Calculated properties

We ran PBEsol+D3(BJ) on K2GeAs2 in Ibam and found that its unit cell volume (Z = 4) is 571.2 Å³. When LiInAuSn in F-43m is calculated with LDA, the cell volume is 308.6 Å³, the number of atoms in the cell is 16 and the volume per atom is 19.29 Å³. When WMoSe4 in P-6m2 is calculated with GFN1-xTB (tight binding), the cell volume V is 116.1 Å³, the number of atoms in the cell is 6 and the volume per atom is 19.35 Å³. When La9Pt26B10 in I4/mmm is calculated with r2SCAN, the volume of the conventional unit cell is 1504 Å³ and the number of atoms in the cell is 90.